ordered GaSb0.25As0.75 in P3m1 was studied in DFT (r2SCAN), where its cell volume V equals 194.3 Å³ and its number of atoms in the cell equals 8. Mg2WPd9 in P4/mmm was studied in HISS, where its cell volume V equals 181.1 Å³ and its number of atoms in the cell equals 12. Within DFT (r2SCAN), NiBeP in F-43m is found to have a cell volume V (Z = 4) of 137.5 Å³. Within r2SCAN+D3(BJ)-ATM, hexagonal Laves phase Be2W is found to have a cell volume V of 123.6 Å³ and a number of atoms in the cell of 12. Within SevenNet-0 (machine-learned potential), NaLi4ReO6 in C2 is found to have a cell volume V of 235.9 Å³, a number of formula units Z of 2 and a volume per atom of 9.830 Å³. Within r2SCAN+rVV10, K(O2)4 in P1 is found to have a cell volume V of 138.2 Å³ and a number of atoms in the cell of 9. Within HSEsol, CsBiTe2 in R-3m is found to have a cell volume V (hexagonal axes) of 471.7 Å³ and a number of formula units Z of 3. Within PET-OMat-S (machine-learned potential), ordered Sr2.5Ca0.5Al2 in P4/mmm is found to have a cell volume V of 343.1 Å³, a number of atoms in the cell of 10 and a volume per atom of 34.31 Å³. Within DFT (r2SCAN), tungsten dioxide (WO2) in Pbcn is found to have a cell volume V (Z = 4) of 130.7 Å³ and a volume per atom of 10.89 Å³. InBN2 in P-4m2 was studied in PET-OMat-S (machine-learned potential), where its cell volume V equals 40.81 Å³ and its number of atoms in the cell equals 4. Ca2Rh3Al in R-3m was studied in DFT (r2SCAN), where its cell volume V (hexagonal axes, 18 atoms) equals 319.3 Å³. SrNi2Zn3 in P6/mmm was studied in DFT-PBEsol, where its cell volume V equals 96.26 Å³ and its number of formula units Z equals 1. Within DFT (r2SCAN), Fe2SbO6 in P42nm is found to have a cell volume V of 184.3 Å³ and a number of formula units Z of 2. Within HSEsol, TiNb3MoNi in I4/mmm is found to have a cell volume V (24 atoms) of 374.9 Å³. Within DFT-PBEsol, Ta3TiC4 in I4/mmm is found to have a cell volume V of 171.2 Å³, a number of atoms in the cell of 16 and a volume per atom of 10.70 Å³. Within BEEF-vdW, NiVSb2 in P63/mmc is found to have a cell volume V of 150.9 Å³ and a number of formula units Z of 2. Within DFT-PBE, YGa2N3 in Cm is found to have a cell volume V of 337.2 Å³ and a number of atoms in the cell of 24. Within EAM (force field), CoAg2Cu in P-6m2 is found to have a cell volume V of 58.32 Å³ and a number of formula units Z of 1. Within optB88-vdW, MoN in I4/mmm is found to have a cell volume V of 94.63 Å³, a number of formula units Z of 4 and a volume per atom of 11.83 Å³. Within OFR2, ScInAl2N4 in P2/m is found to have a cell volume V (8 atoms) of 80.97 Å³. Within DFT (r2SCAN), Tm2OS2 in P21/c is found to have a cell volume V of 366.2 Å³ and a number of atoms in the cell of 20. LiMoF4 in Cmmm was studied in hybrid DFT (HSE06), where its cell volume V (24 atoms) equals 289.4 Å³. Within SevenNet-l3i5 (machine-learned potential), GaAlNP in P3m1 is found to have a cell volume V of 123.8 Å³ and a number of formula units Z of 2. Within DFT (r2SCAN), magnesium metasilicate (MgSiO3) in C2/m is found to have a cell volume V of 593.4 Å³ and a number of formula units Z of 12. PtSi2As4 in R3 was studied in r2SCAN+rVV10, where its cell volume V (hexagonal axes, Z = 12) equals 1746 Å³. CdZn3Te2S2 in Amm2 was studied in PET-MAD-S 1.6 (machine-learned potential), where its cell volume V (16 atoms) equals 404.8 Å³. Within DFT (r2SCAN), Cs3TaS2Se2 in Fmm2 is found to have a cell volume V of 1265 Å³ and a number of formula units Z of 4. MgCdZn4Se4STe in P1 was studied in DFT (r2SCAN), where its cell volume V equals 295.8 Å³, its number of formula units Z equals 1 and its volume per atom equals 24.65 Å³. C46H44N6O2 in P-1 was studied in SevenNet-0+D3(BJ) (machine-learned potential), where its cell volume V (98 atoms) equals 855.8 Å³. Mg5ZnO6 in P-6m2 was studied in LDA+U, where its cell volume V (Z = 1) equals 128.7 Å³. HfNiGeSi in Pmn21 was studied in PET-OMat-S (machine-learned potential), where its cell volume V (Z = 2) equals 123.8 Å³. Within SevenNet-0 (machine-learned potential), V12Zn3HgN2 in I4mm is found to have a cell volume V of 469.6 Å³, a number of formula units Z of 2 and a volume per atom of 13.05 Å³.